Ti6MoSn intermetallic [Pm-3, cubic] | HSE06 | cell volume V 137.6 Å³ | number of atoms in the cell 8
InGa2P2Sb [Imm2] | PBEsol | cell volume V (12 atoms) 292.9 Å³
sodium strontium antimonide NaSrSb [F-43m, cubic] | LDA | cell volume V 414.8 Å³ | number of formula units Z 4
Mn3Fe intermetallic [Pm-3m, cubic] | r²SCAN+rVV10 | cell volume V 40.89 Å³ | number of atoms in the cell 4